crystal  symmetry  functional  result
cubic InScCu4  F-43m  HISS  cell volume V (Z = 4) 352.6 Å³; volume per atom 14.69 Å³
rhombohedral KZr2V3O12  R-3c  r2SCAN  cell volume V (hexagonal axes, Z = 6) 1832 Å³
tetragonal K2WBr5Cl  I4mm  r2SCAN  cell volume V 545.1 Å³; number of formula units Z 2
tetragonal NiMnF4  I41md  r²SCAN+U  cell volume V (Z = 4) 291.8 Å³
tetragonal Ba2SrNb5O15  P4/mbm  r2SCAN  cell volume V (46 atoms) 629.3 Å³
triclinic CoFe(PO4)2  P1  r²SCAN+U  cell volume V (Z = 3) 423.0 Å³; volume per atom 11.75 Å³
hexagonal TiMoS2Te2  P-6m2  rev-vdW-DF2  cell volume V 129.9 Å³; number of atoms in the cell 6
monoclinic CoNi3GeSi3  Pm  MACE-MPA-0 (machine-learned potential)  cell volume V (8 atoms) 98.68 Å³
tetragonal YScAs2  P4/mmm  r2SCAN  cell volume V 91.00 Å³; number of formula units Z 1
Sr2SF2  P-3m1  PBEsol  cell volume V (Z = 1) 101.1 Å³; volume per atom 20.23 Å³
TiNb  Pmmn  PBE  cell volume V (4 atoms) 71.55 Å³
trigonal ZrSnS3Se  P3m1  PET-OMAD-S+D3(BJ) (machine-learned potential)  cell volume V (6 atoms) 128.9 Å³; volume per atom 21.49 Å³
orthorhombic InSe  Pnnm  PBEsol  cell volume V 202.7 Å³; number of atoms in the cell 8
tetragonal InBi  P4/nmm  vdW-DF3-opt1  cell volume V 118.7 Å³; number of formula units Z 2
rhombohedral CsYTe2  R3m  PBEsol  cell volume V (hexagonal axes) 453.1 Å³; number of formula units Z 3
half-Heusler HfNiSn  F-43m  PET-OMATPES (a learned potential that was trained on r²SCAN), at its own relaxed structure and not DFT's  cell volume V 223.8 Å³; number of atoms in the cell 12